We ran r2SCAN meta-GGA on Cu6S2Se (I4/mmm) and found that its volume of the unit cell (Z = 2) is 265.3 Å³.
When 1T-hafnium disulphide is calculated with CHGNet 0.3.0+D3(BJ) (machine-learned potential), the volume of the unit cell is 65.62 Å³, the number of formula units Z is 1 and the volume per atom is 21.87 Å³.
We ran LAK on CuAl2-type Zr2Ni and found that its volume of the unit cell (12 atoms) is 232.2 Å³.
When Rb2CaGeBr6 (Fm-3m) is calculated with r2SCAN+rVV10, the volume of the unit cell (Z = 4) is 1378 Å³ and the volume per atom is 34.45 Å³.
When Ba2SnMo2N4 (Pmc21) is calculated with r2SCAN meta-GGA, the volume of the unit cell is 353.7 Å³ and the number of formula units Z is 2.
We ran rev-vdW-DF2 on InGaAsCl (P3m1) and found that its volume of the unit cell is 219.2 Å³ and its number of atoms in the cell is 8.
When Ag2HgSiO4 (Fmm2) is calculated with HSE06 hybrid DFT, the volume of the unit cell (Z = 4) is 467.5 Å³ and the volume per atom is 14.61 Å³.
When GdPd3B (Pm-3m) is calculated with LDA+U, the volume of the unit cell (5 atoms) is 76.20 Å³.
We ran DFT (PBEsol) on CrHf2Ge2TaN8 (P2221) and found that its volume of the unit cell is 314.2 Å³ and its number of atoms in the cell is 28.
We ran OFR2 on ScAu4Al (F-43m) and found that its volume of the unit cell is 445.0 Å³ and its number of formula units Z is 4.
When tricopper silicide (Cu3Si) (Pm-3m) is calculated with r2SCAN meta-GGA, the volume of the unit cell (4 atoms) is 46.56 Å³ and the volume per atom is 11.64 Å³.
We ran DFT (PBE) on ScGeSbTe4 (Cccm) and found that its volume of the unit cell (Z = 4) is 870.6 Å³ and its volume per atom is 31.09 Å³.
When tantalum mononitride (TaN) (P63/mmc) is calculated with HSE06 hybrid DFT, the volume of the unit cell is 41.98 Å³, the number of atoms in the cell is 4 and the volume per atom is 10.49 Å³.
When DyIr3B2 (P6/mmm) is calculated with DFT (PBE), the volume of the unit cell is 81.24 Å³, the number of formula units Z is 1 and the volume per atom is 13.54 Å³.
We ran r2SCAN meta-GGA on InGa2AlP3Sb (Cm) and found that its volume of the unit cell is 378.4 Å³ and its number of formula units Z is 2.
When Cs2Hg6S7 (P42nm) is calculated with r2SCAN+rVV10, the volume of the unit cell (Z = 2) is 818.7 Å³.
We ran PET-OMat-S (machine-learned potential) on strontium hafnate (SrHfO3) (Cmcm) and found that its volume of the unit cell is 555.7 Å³ and its number of formula units Z is 8.
We ran r2SCAN meta-GGA on FrRuF6 (R-3) and found that its volume of the unit cell (hexagonal axes) is 443.8 Å³ and its number of formula units Z is 3.
We ran DFT (PBE) on CO2 (C2/c) and found that its volume of the unit cell is 191.0 Å³ and its number of atoms in the cell is 24.
When MnCrS2 (C2/m) is calculated with r2SCAN meta-GGA, the volume of the unit cell is 136.9 Å³, the number of atoms in the cell is 8 and the volume per atom is 17.11 Å³.
When CrB-type nickel monoboride is calculated with HSE03, the volume of the unit cell is 62.78 Å³ and the number of formula units Z is 4.
When NaLiMoO4 (Imma) is calculated with r2SCAN meta-GGA, the volume of the unit cell (Z = 4) is 337.4 Å³.
We ran DFT (PBEsol) on Na2LiTbCl6 (R3) and found that its volume of the unit cell (hexagonal axes) is 726.0 Å³ and its number of formula units Z is 3.
When Ag16Al15BSe8S24 (P1) is calculated with r2SCANh, the volume of the unit cell (Z = 1) is 1384 Å³.
We ran r2SCAN meta-GGA on Mg2CoPtCu4 (I4/mmm) (remark: not the ground state) and found that its volume of the unit cell is 212.3 Å³ and its number of atoms in the cell is 16.
When Ge2SiN4 (Cc) is calculated with PET-MAD-S 1.6+D3(BJ) (machine-learned potential), the volume of the unit cell (Z = 4) is 295.4 Å³.
When GeTe (R-3m) is calculated with r2SCAN+rVV10, the volume of the unit cell (hexagonal axes, Z = 6) is 341.8 Å³.
We ran BEEF-vdW on Mo2C (P-3m1) and found that its volume of the unit cell (3 atoms) is 37.89 Å³ and its volume per atom is 12.63 Å³.
We ran r2SCAN+U on Ba2CaCuV2F14 (C2/c) and found that its volume of the unit cell is 1098 Å³ and its number of atoms in the cell is 80.
We ran r2SCAN meta-GGA on CaAuZn3 (Cmcm) and found that its volume of the unit cell (Z = 4) is 383.1 Å³ and its volume per atom is 19.15 Å³.
When ordered Ga1.5Al1.5N2As (P3m1) is calculated with DFT (PBEsol), the volume of the unit cell (12 atoms) is 171.2 Å³.
We ran DFT (PBE) on cubic perovskite silver niobium oxide and found that its volume of the unit cell is 63.52 Å³ and its number of formula units Z is 1.